First-principles data

compound  symmetry  system  method  longest C bond length in the first coordination shell [Å]  relative volume variation [%]
C$_{7}$H$_{6}$Cl$_{4}$N$_{2}$O$_{2}$  Cc, No. 9  pressure: 2 GPa  HSE06+D3  1.564  -11.11